crystal; space group; theory; remark; result
Sr2SeI2; P-3m1, No. 164; HSE06+D3; -; volume of the conventional unit cell (Z = 1) 198.5 Å³
Cd4Zn2S3Se3; P3m1, No. 156; DFT-PBEsol; -; "unit cell volume 292.6 Å³; number of formula units Z 1"
TlCuThSe3; Cmcm, No. 63; DFT-r2SCAN; -; "volume of the unit cell 667.4 Å³; number of formula units Z 4"
AuPbBi; P3m1, No. 156; DFT-PBEsol; -; "unit cell volume 83.77 Å³; number of formula units Z 1; volume per atom 27.92 Å³"
Ga5InN6; Pmm2, No. 25; PET-OMat-S (machine-learned potential); -; "unit cell volume (Z = 1) 148.9 Å³; volume per atom 12.41 Å³"
TaAl2; P6/mmm, No. 191; EAM (force field); doubtful: it relaxed to a cell whose proportions differ from the given one's by over 8%; "unit cell volume 54.27 Å³; number of atoms in the cell 3"
Na2AlScSe4; P2/m, No. 10; PET-OMat-S (machine-learned potential); -; unit-cell volume (8 atoms) 181.1 Å³
K4TiCO6; C2; CHGNet 0.3.0 (machine-learned potential); doubtful; unit cell volume (24 atoms) 414.7 Å³
LiLuOS; P4/nmm, No. 129; r²SCAN+rVV10; -; "unit-cell volume 119.0 Å³; number of formula units Z 2; volume per atom 14.87 Å³"
Pd2Ni5; C2/m, No. 12; PET-OMat-S (machine-learned potential); -; "unit cell volume 170.5 Å³; number of atoms in the cell 14"
Dy6Ni16Ga7; Fm-3m, No. 225; DFT-r2SCAN; -; "unit cell volume 1690 Å³; number of formula units Z 4"
TcAg2Zn; P2/m, No. 10; DFT-r2SCAN; -; "unit cell volume 1249 Å³; number of atoms in the cell 80"
ordered MnSe0.5S0.5; P-6m2, No. 187; DFT-r2SCAN; -; unit cell volume (4 atoms) 73.44 Å³
In3B2NAs4; R3m, No. 160; HISS; -; unit cell volume (hexagonal axes, Z = 3) 572.4 Å³
Mg3HfZr2N6; C2/m; DFT-r2SCAN; -; unit cell volume (24 atoms) 273.1 Å³
ZnHgTe2; P3m1, No. 156; DFT-PBEsol; -; "unit cell volume 248.5 Å³; number of formula units Z 2"
rocksalt titanium mononitride; -; SCAN; -; conventional cell volume (Z = 4) 75.91 Å³
hexagonal perovskite barium nickelate; -; DFT-r2SCAN; -; unit cell volume (Z = 2) 132.1 Å³
Ba2NbRuO6; Fm-3m, No. 225; SevenNet-l3i5 (machine-learned potential); -; "unit cell volume 555.9 Å³; number of formula units Z 4"
In2TaO5; P1, No. 1; DFT-r2SCAN; -; unit-cell volume (64 atoms) 882.6 Å³
In2PAs; P-4m2; DFT-PBE; -; cell volume V (4 atoms) 112.0 Å³
SrHI3O9; P21/c; r²SCAN+D3; -; cell volume V (56 atoms) 819.3 Å³
MoCo2; Fd-3m; DFT (LDA); doubtful; "cell volume 271.4 Å³; number of formula units Z 8; volume per atom 11.31 Å³"
Zr2AgZn6; P6/mmm; DFT-r2SCAN; -; "volume of the unit cell 148.7 Å³; number of formula units Z 1"
zinc metaphosphate; Aea2, No. 41; DFT-r2SCAN; -; "volume of the unit cell 1322 Å³; number of formula units Z 8"
C4H20B4Cl2N2O6; P-1; HSE06+D3; -; "cell volume 358.4 Å³; number of formula units Z 1"
Na4UZr3Te8; R-3m, No. 166; r²SCAN+rVV10; -; cell volume V (hexagonal axes, 48 atoms) 1379 Å³
RuRh2Pt; I4/mmm, No. 139; DFT-r2SCAN; -; conventional cell volume (Z = 2) 112.2 Å³
CuPt-ordered Ga0.5Al0.5As; R3m, No. 160; DFT-PBEsol; -; "conventional cell volume (hexagonal axes, 12 atoms) 273.8 Å³; volume per atom 22.82 Å³"
InAlTe3; P63/mmc; DFT-PBE; -; volume of the conventional unit cell (10 atoms) 322.7 Å³
BaGe2Te5; I-42d, No. 122; r²SCAN+rVV10; -; "cell volume 2377 Å³; number of atoms in the cell 64; volume per atom 37.14 Å³"
ceria (cerium dioxide); -; DFT-r2SCAN; -; volume of the conventional unit cell (12 atoms) 160.8 Å³